PdS₂ (space group Pbca); PBE+D3(BJ); unit cell volume: 218.7 Å³; number of atoms in the cell: 12
Pt₂CuAl (space group P4/mmm); optPBE-vdW; unit cell volume: 57.17 Å³; number of atoms in the cell: 4
Au (space group Fm-3m); PBEsol; unit cell volume (4 atoms): 67.90 Å³
Al4SeS3Cl4 (space group P3m1); r2SCAN+D3(BJ); unit cell volume: 286.6 Å³; number of atoms in the cell: 12
NaCdC₁₂ (space group P6/mmm); PBEsol; unit cell volume: 180.6 Å³; number of atoms in the cell: 14
Ta₅C₄Sb₂ (space group R3̄m); r2SCAN; unit cell volume (hexagonal axes): 497.0 Å³; number of atoms in the cell: 33
orthorhombic Bi₂Se₃ (space group Pnma); GFN1-xTB (tight binding) (remark: doubtful: it relaxed to a cell whose proportions differ from the given one's by over 8%); unit cell volume: 503.2 Å³; number of atoms in the cell: 20; volume per atom: 25.16 Å³
Ca3TaO4 (space group P2/c); HSE06; unit cell volume: 200.1 Å³; number of atoms in the cell: 16
HgW₆O₁₈ (space group P6); HSE06; unit cell volume (25 atoms): 344.2 Å³
brookite TiO₂; PBE; unit cell volume (Z = 8): 263.8 Å³
SnTeS₄ (space group P2/m); r2SCAN+D3(BJ); unit cell volume: 143.3 Å³; number of atoms in the cell: 6; volume per atom: 23.88 Å³
InGa₇ (space group I4/mmm); PBEsol; unit cell volume: 301.0 Å³; number of formula units Z: 2; volume per atom: 18.81 Å³
TaW₇As₈ (space group Cm); SevenNet-l3i5 (machine-learned potential); unit cell volume (32 atoms): 535.1 Å³
Sr₄ZnCdSi₄O₂S₁₂ (space group P4̄); r2SCAN+D3(BJ)-ATM; unit cell volume: 542.6 Å³; number of formula units Z: 1
Ga3NAs2 (space group Imm2); WC; unit cell volume (Z = 2): 223.9 Å³
LaRu₃Si₂ (space group P6/mmm); PBE; unit cell volume (6 atoms): 101.9 Å³; volume per atom: 16.98 Å³